DFT results

We ran PET-OMat-S (machine-learned potential) on TaPt [P4/nmm] and found that its conventional cell volume is 67.84 Å³ and its number of atoms in the cell is 4.